Computed values

Cu5 Ge1 In1 (space group P4/mmm)
functional: DFT-r2SCAN
states at the Fermi level per eV per atom of its element (Cu 3d): 0.11
states at the Fermi level per eV per atom of its element (In 5s): 0.094
states at the Fermi level per eV per atom of its element (In 5p): 0.53
states at the Fermi level per eV per atom of its element (Ge 4s): 0.058
states at the Fermi level per eV per atom of its element (Ge 4p): 0.50

CaCu6O8 (space group Fm-3m)
functional: DFT-r2SCAN
remark: the magnetic order is undecided
largest atomic moment: 0.46 μB
magnetisation: 0.12 T
size of the spin polarisation at Fermi level: 42 %
lead of parallel spins over the best other order: -10 meV per magnetic atom

Al2 As3 K3 (space group P2₁/m), point defect V_K, Wyckoff 2e, x = 0.36, y = 0.25, z = 0.93
functional: r2SCAN+rVV10 with HSE06 band edges
remark: further charges may be stable
unpaired electrons (charge 0): 1
unpaired electrons (charge -1): 0.00

As2 Co2 Ti1 (space group P3̄m1)
functional: MACE-MPA-0 (machine-learned potential)
volume: 15.0 Å³/atom

Ca2 Ge4 Nb1 Pt3 (space group P4̄m2)
functional: DFT-r2SCAN
electrons per atom (filled shells, Ge 4p): 3.1
band centre from the Fermi level (filled shells, Ge 4p): -3.53 eV

C2 Pr2 Te1 (space group C2/c)
functional: DFT-r2SCAN
density: 6.22 g/cm³
energy above competing phases: -63 meV/atom
states at Fermi level: 0.24 per eV per atom

TiSn3O8 (space group Immm), F on O's site, site 8m at 0.24 0 0.19
functional: r2SCAN with HSE06 band edges
remark: further charges may be stable
emission width at 300 K (hole capture at charge 0): 0.61 eV

Ga4 Sb2 Se1 Sn1 (space group I4̄2m)
functional: Boltzmann equation in r2SCAN+rVV10
share of the lattice thermal conductivity that is tunnelling between modes at 300 K by the Boltzmann equation in r2SCAN: 1.00 %
ratio of the best direction's lattice thermal conductivity to the worst's at 300 K by the Boltzmann equation in r2SCAN: 1.21
lattice thermal conductivity in its worst direction at 300 K by the Boltzmann equation in r2SCAN: 9.67 W/(m K)
mean width of the phonons, as a share of their frequency, at 300 K by the Boltzmann equation in r2SCAN: 0.80 %
mean lattice thermal conductivity at 300 K by the Boltzmann equation in r2SCAN: 11.00 W/(m K)

Cu1 Mn1 S2 (space group P4̄m2)
functional: DFT-r2SCAN
mean Bader basin volume (Cu): 13.2 Å³
mean Bader basin volume (Mn): 12.9 Å³
mean Bader basin volume (S): 24.9 Å³

C₃₈H₁₂F₁₀N₄ (space group P1̄)
functional: r2SCAN+rVV10 shifted to the HSE06 gap
refractive index at 589 nm (at 19° from a): 1.74
refractive index at 589 nm (nearly perpendicular to the ab plane): 2.31
refractive index at 589 nm (at 26° from b): 4.41

V6O5F19 (space group P1)
functional: r2SCAN+U+rVV10
hole mass (along a): 16 m_e

Bi1 S6 Sb3 (space group P2₁/m), neutral point defect V_Sb, 2e site (0.97, 0.25, 0.69), under Sb-rich conditions
functional: r2SCAN+rVV10
formation energy: 2.04 eV